Simulation summary

Calculations on monoclinic HfO$_2$ (111) with an Al (100) overlayer with r²SCAN+rVV10 yield a minimum interfacial distance of 1.82 angstrom and an interfacial dipole of 0.818 eV.

With r²SCAN+U, we obtain for monoclinic Ag3UI2Cl6 (C2/m) a formation enthalpy of -1.12 eV per atom.

Calculations on Ba$_2$Sb$_2$O$_7$ (Imma) (T = 600 K) with DFT (r2SCAN) yield an ω at 50% κ$_{ph}$ accumulation (100 nm grains) of 80 cm⁻¹ and an ω at 90% κ$_{ph}$ accumulation (100 nm grains) of 352 cm⁻¹.

Calculations on Hf$_3$CoRh$_2$Bi$_3$ (Pnma) with DFT (r2SCAN) yield a net magnetic moment μ of 0.00 μB per atom.

Calculations on substitutional Si on the La site neighboring substitutional Hf on the La site in hexagonal lanthanum sesquioxide with PBE0 (remark: the host may rearrange around Hf_La–Si_La(0)) yield an E$_b$ (positive = bound) for Hf$_{La}^{+1}$ + Si$_{La}^{-1}$ → (Hf$_{La}$–Si$_{La}$)$^{0}$ of 0.74 eV.

With DFT (r2SCAN), we obtain for amorphous Si$_{28.8}$P$_{3.9}$O$_{67.3}$ (remark: a learned potential made the glass) a total dielectric constant (electronic + ionic) of 4.110.

With r²SCAN+U+rVV10 shifted to the HSE06 gap, we obtain for RbTlFe$_2$Br$_8$ (P$\bar{1}$) an absorption threshold for vertical transitions at α = 1 μm⁻¹ of 3.07 eV, a theoretical absorption threshold measured from the band-gap energy of 0.11 eV, an absorption threshold for vertical transitions at α = 10 μm⁻¹ of 3.21 eV, a direct-transition absorption coefficient α(589 nm) of 0.00 per μm and a maximum theoretical PV efficiency for a 0.5-micrometer-thick absorber (direct absorption only) of 3.8 %.

Calculations on TlNdMo$_2$O$_8$ (P4/nnc) with DFT (r2SCAN) yield a frequency of the most intense Raman mode of 924 cm⁻¹, an area percentage of the strongest Raman peak of 30, a Raman efficiency dS/dΩ of the most intense line of 390 ×10⁻⁹ per cm per sr, a differential Raman cross section per unit volume summed over all lines of 1300 ×10⁻⁹ per cm per sr and a ⟨ε$_∞$⟩ of 3.98.

Calculations on CaZn$_4$Sn$_3$ (P4/mmm) with DFT (r2SCAN) yield a reflectance (λ = 450 nm) of 64 %, a reflectance (λ = 550 nm) of 59 %, a reflectance (λ = 633 nm) of 56 % and a reflectance (λ = 650 nm) of 56 %.

Calculations on Ta$_4$InC$_2$S (P$\bar{6}$m2) with DFT (r2SCAN) yield a ρλ along the worst axis of 42.1 ×10⁻¹⁶ Ω m².

With TM, we obtain for C$_{14}$H$_8$Fe$_2$N$_6$O$_4$S$_4$ (P$\bar{1}$) (P = 8 GPa) a net magnetic moment μ of 0.05 μB per atom.

Calculations on ordered Mg$_{0.5}$Cd$_{0.5}$Te (P$\bar{4}$m2) (P = 0.5 GPa) with DFT (PBEsol) yield a lowest zone-center optical phonon frequency (negative if imaginary) of 40.94 cm⁻¹, a directionally averaged lattice thermal conductivity κ$_L$ at 300 K of 4.475 W m⁻¹ K⁻¹, a lattice thermal conductivity κ$_⊥$ (normal to c) at 300 K of 4.572 W m⁻¹ K⁻¹, a lattice thermal conductivity in the c direction at 300 K of 4.280 W m⁻¹ K⁻¹ and an average lattice thermal conductivity of the isotopically pure crystal at 300 K of 4.553 W m⁻¹ K⁻¹.